DFT results

BaAu2GeSe3S (P1)
functional: r2SCAN+rVV10
elastic stiffness C45: -0.6 GPa
elastic stiffness C46: -0.4 GPa
elastic stiffness C56: 2.2 GPa

eitelite Na2Mg(CO3)2
functional: DFT-r2SCAN
rms vibrational amplitude of sodium along a single axis at T = 298 K: 0.120 angstrom
rms vibrational amplitude of magnesium along a single axis at T = 298 K: 0.083 angstrom
rms vibrational amplitude of carbon along a single axis at T = 298 K: 0.082 angstrom
rms vibrational amplitude of oxygen along a single axis at T = 298 K: 0.105 angstrom

rock-salt CrN (Fm-3m)
functional: DFT-r2SCAN
computed E_g: 0.26 eV

Nb2WS6 (C2/m)
functional: r2SCAN+D3(BJ)
average distance from S to its 3 nearest neighbors: 2.463 angstrom

CsBa(O2)2 (I41/amd)
functional: DFT-r2SCAN
average volume per atom: 20.2 A^3/atom

LiCuSc2Se4 (I-42m)
functional: SevenNet-0 (machine-learned potential)
frequency of the lowest Γ-point optical mode (negative values denote imaginary frequencies): 44.77 cm-1

AgCu2AsTe4 (I-42m)
functional: DFT-HSE06
computed E_g^dir: 0.30 eV
computed band-gap energy (incl. SOC): 0.07 eV
ρ: 6.04 g/cm3
energy above the lowest-energy combination of other phases: -1 meV/atom

CaRhGa2 (Cmcm)
functional: DFT-r2SCAN
CIE L*: 79
CIELAB a*: 6
b* (CIELAB color): 9
C* value in CIELAB color space: 11

MgAgAs-type ScAuSn
functional: DFT-r2SCAN
computed minimum direct band gap: 1.480 eV

Na3Sn2ClF6 (R-3c), Sn-on-Na antisite, Wyckoff position 6b at (0, 0, 0), most favourable chemical potential limit for the defect
functional: r2SCAN with HSE06 band edges
remark: further charges may be stable
defect formation energy at the valence band maximum (q = +1): -0.94 eV

Ba4AgI2Br (P2/m)
functional: r2SCAN+rVV10
average net Bader charge per Ag atom: -1.83 e
average net Bader charge per Ba atom: 1.19 e
average net Bader charge per I atom: -0.98 e
average net Bader charge per Br atom: -0.99 e

cation-ordered rock-salt Li3NbO4, Mg at the Li position, in the growth limit that most favours this defect
functional: r2SCAN with HSE06 band edges
remark: further charges may be stable
formation energy ΔE_f with the Fermi level at the center of the bandgap: -1.00 eV

Y4NiZn (F-43m)
functional: DFT-r2SCAN
imaginary part of the interband dielectric function at 3 eV: 10
imaginary part of the interband dielectric function at 5 eV: 5.9

CdB2O4 (I4/m), -3.6% uniaxial strain along [001]
functional: DFT-HSE06
effective mass of electrons: 0.63 m_e

ordered Ga0.6Al1.4Se3 (Cm)
functional: DFT-r2SCAN
ρ: 2.42 g/cm3
energy above the lowest-energy combination of other phases: 39 meV/atom
cohesive energy: 3.74 eV per atom

CoRh2Pt (I-4m2)
functional: HSEsol
computed E_g: 0.00 eV

CaMg2SbAs (P3m1), n-type carriers
functional: r2SCAN+SOC
absolute Seebeck coefficient S(T = 300 K) at doping level N = 1e+18 cm⁻³: -545 uV/K
absolute Seebeck coefficient S(T = 300 K) at doping level N = 1e+19 cm⁻³: -348 uV/K
absolute Seebeck coefficient S(T = 300 K) at doping level N = 1e+20 cm⁻³: -165 uV/K
absolute Seebeck coefficient S(T = 300 K) at doping level N = 1e+21 cm⁻³: -41 uV/K

In4SnTe5 (001) (I4/mmm), 15.5 Å thick film
functional: DFT-r2SCAN
electronic DOS in a window of about ±0.2 eV centered on the Fermi energy: 0.420 states/eV per atom

In2SiF8 (C2/m)
functional: r2SCAN+rVV10
remark: has imaginary modes
maximum imaginary frequency in the phonon spectrum (given as negative): -115 cm-1
phonon cut-off frequency ν_max: 867 cm-1
frequency of the uppermost LO branch as q → 0: 866 cm-1

monoclinic ZrO2, defect pair of C at the O position and Ge at the Zr position
functional: DFT-HSE06
remark: some electrons of C_O–Ge_Zr(-4) may be the host's own
pairing energy for (C_{O}–Ge_{Zr}) (q = -4) formed from C_{O} (q = -2) + Ge_{Zr} (q = -2) (energy cost of separating the pair): -0.82 eV

PtAu2Zn7 (P3m1)
functional: DFT-r2SCAN
incompressibility: 108 GPa

AgZnPO4 (P21/c), neutral missing O atom, in the oxygen-rich limit, 4e position at fractional coordinates 0.48, 0.54, 0.72
functional: DFT-r2SCAN
energy of formation: 3.85 eV

LiTl2Pu3O12 (R-3m)
functional: DFT-r2SCAN
heat of formation: -2.10 eV per atom

FeCr3(PO4)6 (P1)
functional: r2SCAN+U
Fe local moment: 3.96 μ_B